Calculations on CaZnSn (P63mc) with r2SCAN+rVV10 yield a volumetric mass density of 5.34 g/cm3, a cohesive energy Ec of 3.06 eV per atom and an electronic density of states at the Fermi level N(EF) of 0.087 per eV per atom. With r2SCAN, we obtain for Lu2Ni3 (#64) a volumetric mass density of 10.74 g/cm3, an E_hull (compound itself excluded from the hull) of 23 meV per atom, a cohesive energy Ec of 4.96 eV per atom and an electronic density of states at the Fermi level N(EF) of 0.60 per eV per atom.